First-principles data

HSEsol run on cubic cesium hexabromostannate(IV) finished: unit cell volume = 1269 Å³, number of atoms in the cell = 36
PBEsol run on AgBrCs₂ (R3m) finished: conventional cell volume (hexagonal axes) = 584.6 Å³, number of atoms in the cell = 12
HSE06 run on BeCu2SnSe2S2 (C2) finished: unit-cell volume = 321.6 Å³, number of formula units Z = 2
HSE06 run on barium diazide (Fddd) finished: cell volume V = 985.9 Å³, number of atoms in the cell = 56, volume per atom = 17.61 Å³
LDA run on CuNbRuW (P2/m) finished: volume of the conventional unit cell = 57.07 Å³, number of formula units Z = 1
PBEsol run on CaPbF6 (Fm-3m) finished: unit cell volume = 641.3 Å³, number of formula units Z = 4
r2SCAN run on Cr5Ge3 (I4/mcm) finished: cell volume (Z = 4) = 470.7 Å³
r2SCAN+rVV10 run on Na2MnSnSe4 (I-4) finished: unit cell volume = 449.3 Å³, number of atoms in the cell = 16
rVV10 run on ordered PbTe₀.₅Se₀.₅ (Pmc2₁) finished: cell volume = 268.0 Å³, number of atoms in the cell = 8
r2SCAN run on zinc-blende carborundum finished: volume of the unit cell = 82.64 Å³, number of formula units Z = 4
r2SCAN run on MnS₃Tl₄ (P3m1) finished: unit cell volume (Z = 1) = 227.1 Å³, volume per atom = 28.39 Å³
r2SCAN+U run on CuLiO₂ (P1̄) finished: unit-cell volume = 330.5 Å³, number of formula units Z = 9
PBEsol run on WTiSn2Se8 (C2/m) finished: conventional cell volume = 591.6 Å³, number of atoms in the cell = 24
r2SCAN run on Na₃Sc₃Se₄Te₂ (R3m) finished: cell volume V (hexagonal axes, Z = 3) = 898.9 Å³
EAM (force field) run on Fe₇Pd (Im3̄m) finished: unit cell volume = 192.5 Å³, number of atoms in the cell = 16
r2SCAN run on S₂SeZn₃ (Cc) finished: volume of the conventional unit cell = 493.9 Å³, number of atoms in the cell = 24
r2SCAN run on AlF3 (Imma) finished: unit cell volume (32 atoms) = 382.4 Å³, volume per atom = 11.95 Å³
SevenNet-l3i5 (machine-learned potential) run on Cu₃PbS₂Se₂ (Fmm2) finished: unit-cell volume = 702.4 Å³, number of atoms in the cell = 32
PBEsol run on Hf₅N₆Ti (P2/m) finished: cell volume V = 132.4 Å³, number of atoms in the cell = 12, volume per atom = 11.03 Å³
r2SCAN+rVV10 run on O₅Sb₂Sn₂ (Cmc2₁) finished: cell volume (144 atoms) = 2205 Å³
r2SCAN run on mercuric phosphide (Ia3̄) finished: unit cell volume (80 atoms) = 1974 Å³
r2SCAN run on Sc12Ni6Te (Im-3) finished: conventional cell volume = 738.0 Å³, number of atoms in the cell = 38, volume per atom = 19.42 Å³
r2SCAN run on TiWVC3 (P3m1) finished: volume of the unit cell (Z = 1) = 58.75 Å³
PBEsol run on BaF₂Sr (R3̄m) finished: unit cell volume (hexagonal axes) = 332.3 Å³, number of formula units Z = 3